Calculated properties

At the MACE-MPA-0 (machine-learned potential) level, CoRuMn$_{14}$ (P4/mmm) shows a unit cell volume (16 atoms) of 182.6 Å³. At the r2SCAN meta-GGA level, Nb2BSe (P63/mmc) shows a unit cell volume of 121.8 Å³, a number of formula units Z of 2 and a volume per atom of 15.22 Å³. According to HSE06 hybrid DFT, AlCdSbS (I2$_{1}$2$_{1}$2$_{1}$) has a unit cell volume (16 atoms) of 438.6 Å³ and a volume per atom of 27.41 Å³. At the PET-OMAD-S (machine-learned potential) level, AgBS$_{2}$ (P2$_{1}$) shows a unit cell volume of 142.3 Å³ and a number of formula units Z of 2.